When GaNi₅Fe₂ in Fmmm is calculated with r2SCAN meta-GGA, the average energy of a set of vacancies is 1.30 eV.
When IrUGe in Pnma is calculated with r2SCAN meta-GGA, the average energy of a set of vacancies is 1.81 eV.
When Y2MgNi2 in P4/mbm is calculated with r2SCAN meta-GGA, the average energy of a set of vacancies is 1.30 eV.
When AlFeMn₂Nb₂ in Cmcm is calculated with r2SCAN meta-GGA, the average energy of a set of vacancies is 2.55 eV.